First-principles data

a symmetry test for piezoelectricity gives NaAl3O6H2 [R-3m, #166] a largest harvesting figure e31,f²/ε of 0.0 GPa, a hydrostatic piezoelectric coefficient of 0.0 pC/N, a largest piezoelectric shear coefficient of 0.0 pC/N and a largest coupling of a shear thickness vibration of 0.0 %.